CaLa2Cu9 (R-3m) was studied in r2SCAN, where its intraband plasma frequency equals 3.00 eV, its Fermi-surface rms average of vF equals 3.78 ×10⁵ m/s, its product of resistivity and mean free path equals 23.0 ×10⁻¹⁶ Ω m², its ħω_p,min equals 2.47 eV, its ωp,max equals 3.23 eV and its ρλ product along the best axis equals 19.9 ×10⁻¹⁶ Ω m².

Within r2SCAN, IrCoFe (No. 107) is found to have an intraband plasma frequency of 6.03 eV, a Fermi-surface rms average of vF of 5.80 ×10⁵ m/s, a product of resistivity and mean free path of 9.02 ×10⁻¹⁶ Ω m², a ħω_p,min of 5.41 eV, an ωp,max of 6.31 eV and a ρλ product along the best axis of 7.87 ×10⁻¹⁶ Ω m².

ZnAg₈ (No. 139) was studied in r2SCAN, where its intraband plasma frequency equals 8.09 eV, its Fermi-surface rms average of vF equals 12.7 ×10⁵ m/s, its product of resistivity and mean free path equals 9.89 ×10⁻¹⁶ Ω m², its ħω_p,min equals 7.98 eV, its ωp,max equals 8.31 eV and its ρλ product along the best axis equals 9.35 ×10⁻¹⁶ Ω m².

Within r2SCAN, Mn₂SiB₂ (No. 65) is found to have an intraband plasma frequency of 2.59 eV, a Fermi-surface rms average of vF of 3.80 ×10⁵ m/s, a product of resistivity and mean free path of 29.4 ×10⁻¹⁶ Ω m², a ħω_p,min of 2.53 eV, an ωp,max of 2.64 eV and a ρλ product along the best axis of 27.7 ×10⁻¹⁶ Ω m².

Ir₅Mo (No. 189) was studied in r2SCAN, where its intraband plasma frequency equals 5.42 eV, its Fermi-surface rms average of vF equals 4.86 ×10⁵ m/s, its product of resistivity and mean free path equals 8.97 ×10⁻¹⁶ Ω m², its ħω_p,min equals 4.57 eV, its ωp,max equals 6.81 eV and its ρλ product along the best axis equals 5.39 ×10⁻¹⁶ Ω m².

Within r2SCAN, Co₂Hf₂Si (No. 65) is found to have an intraband plasma frequency of 2.95 eV, a Fermi-surface rms average of vF of 2.66 ×10⁵ m/s, a product of resistivity and mean free path of 17.7 ×10⁻¹⁶ Ω m², a ħω_p,min of 2.29 eV, an ωp,max of 3.34 eV and a ρλ product along the best axis of 14.4 ×10⁻¹⁶ Ω m².

Within r2SCAN, VZr₆Sb₂ (No. 189) is found to have an intraband plasma frequency of 1.62 eV, a Fermi-surface rms average of vF of 1.67 ×10⁵ m/s, a product of resistivity and mean free path of 35.0 ×10⁻¹⁶ Ω m², a ħω_p,min of 1.51 eV, an ωp,max of 1.82 eV and a ρλ product along the best axis of 29.5 ×10⁻¹⁶ Ω m².

Within r2SCAN, Y₆CO₅ (No. 12) is found to have an intraband plasma frequency of 5.40 eV, a Fermi-surface rms average of vF of 7.72 ×10⁵ m/s, a product of resistivity and mean free path of 13.5 ×10⁻¹⁶ Ω m², a ħω_p,min of 5.25 eV, an ωp,max of 5.57 eV and a ρλ product along the best axis of 12.8 ×10⁻¹⁶ Ω m².